Simulation summary

InAsSe3 [C2/m], N-for-Se substitution, site 4i at 0.43 0 0.81; r²SCAN+rVV10 with HSE06 band edges (remark: further charges may be stable); zero phonon line (electron capture at charge 0): 0.56 eV; relaxation energy (electron capture at charge 0): 0.29 eV; mean phonon energy (electron capture at charge 0): 37 meV; lower bound on the Huang Rhys factor (electron capture at charge 0): 7.8; classical barrier to nonradiative capture (electron capture at charge 0): 0.07 eV
La2MnGa6 [Fm-3m]; r2SCAN; permittivity at 633 nm (ε1): -1.7; permittivity at 633 nm (ε2): 22
interface between In(101) and NaF(001); r²SCAN+rVV10 (remark: this method failed a lab check: a work of adhesion's change between two substrates); work of separation: 0.280 J/m²; work of adhesion (at most twice the metal's surface energy): 0.280 J/m²; contact angle: 117 degrees
Cu(001) on CaWO4(001) (scheelite structure); r²SCAN+rVV10 (remark: this method failed a lab check: a work of adhesion's change between two substrates); work of separation: 0.600 J/m²; work of adhesion (at most twice the metal's surface energy): 0.596 J/m²; contact angle: 135 degrees